DFT (r2SCAN) run on SnGa2O4 (Ama2) finished: field gradient Vzz (Ga) = 3.78 ×10²¹ V/m², field gradient's asymmetry (Ga) = 1, quadrupole coupling size (Ga) = 15.6 MHz, highest NQR line (Ga) = 9.01 MHz, field gradient Vzz (Sn) = -26.9 ×10²¹ V/m², field gradient's asymmetry (Sn) = 0.14
r2SCAN+U+rVV10 run on MnCsI2Cl (P4/mmm) finished: field gradient Vzz (Cl) = 12.6 ×10²¹ V/m², field gradient's asymmetry (Cl) = 0.00, quadrupole coupling size (Cl) = 24.9 MHz, highest NQR line (Cl) = 12.5 MHz